Computed values

| Crystal | Method | Remark | Calculated energy gap including band tails [eV] |
|---|---|---|---|
| amorphous Si80Al20 oxynitride with 24% N | hybrid DFT (HSE06) | a learned potential made the glass | 5.020 |
| a-SiTaON (18.4 at.% Si, 13.9 at.% Ta, 60.3 at.% O and 7.5 at.% N) | hybrid DFT (HSE06) | a learned potential made the glass | 3.972 |
| amorphous Si61Al22Y17 oxide | hybrid DFT (HSE06) | a learned potential made the glass | 5.890 |
| a-SiYTiScON (16.3 at.% Si, 15.9 at.% Y, 3.5 at.% Ti, 3.1 at.% Sc, 47.1 at.% O and 14.1 at.% N) | hybrid DFT (HSE06) | a learned potential made the glass | 3.876 |
| a-SiLaON (25.1 at.% Si, 12.4 at.% La, 50 at.% O and 12.5 at.% N) | hybrid DFT (HSE06) | a learned potential made the glass | 4.727 |
| amorphous silicon magnesium aluminum oxide (Si₀.₇₇Mg₀.₁₃Al₀.₁O₁.₈₂) | DFT (r2SCAN) | a learned potential made the glass | 4.723 |
| amorphous silicon magnesium yttrium oxide (Mg/(Si+Mg+Y) = 0.25, Y/(Si+Mg+Y) = 0.05) | hybrid DFT (HSE06) | a learned potential made the glass | 5.494 |
| amorphous silicon aluminum magnesium oxide (Si₀.₈₅Al₀.₁Mg₀.₀₅O₁.₉) | hybrid DFT (HSE06) | a learned potential made the glass | 6.031 |